DFT results

| formula | symmetry | case | theory | result |
|---|---|---|---|---|
| orthorhombic S2SeSn3 | Immm | in the Pb3S2Se lattice | r2SCAN | lowest optical phonon frequency at Γ (imaginary shown as negative) -124.2 cm^-1 |
| cubic In2Ni | Fm-3m | - | SevenNet-0 (machine-learned potential) | lowest optical phonon frequency at Γ (imaginary shown as negative) 111.8 cm^-1 |
| orthorhombic Nb2Pd3 | Immm | - | MACE-MPA-0 (machine-learned potential) | lowest optical phonon frequency at Γ (imaginary shown as negative) 69.40 cm^-1 |
| tetragonal CGa2S | I-42d | (100)-plane biaxial strain: -1.2% | r2SCAN | lowest optical phonon frequency at Γ (imaginary shown as negative) 117.4 cm^-1; mean clamped-ion dielectric constant 7.231; directionally averaged long-wavelength refractive index 2.689 |
| monoclinic SbScSe2Te | Cm | - | r2SCAN+D3(BJ) | lowest optical phonon frequency at Γ (imaginary shown as negative) 44.95 cm^-1 |
| tetragonal Ca4SSe3 | P4/mmm | - | PBEsol | lowest optical phonon frequency at Γ (imaginary shown as negative) 63.33 cm^-1; κl,avg (300 K) 11.24 W/mK; in-plane (⊥ c) lattice thermal conductivity at 300 K 12.64 W/mK; c-axis lattice thermal conductivity at 300 K 8.445 W/mK; average κL at 300 K (isotopically pure) 11.91 W/mK |
| NiAg2CuSn2 | Immm | - | PET-OMat-S (machine-learned potential) | lowest optical phonon frequency at Γ (imaginary shown as negative) 59.82 cm^-1 |
| B20 RuGe | P213 | -3% uniaxial strain along [001], other dimensions held | r2SCAN | lowest optical phonon frequency at Γ (imaginary shown as negative) 120.2 cm^-1 |